Simulation summary

[r²SCAN+rVV10 with HSE06 band edges] chalcopyrite silver indium ditelluride, antisite indium on the silver sublattice (remark: further charges may be stable): (2+/0) thermodynamic transition level above the valence band edge = 0.81 eV, (2+/0) thermodynamic transition level below the conduction band edge = 0.18 eV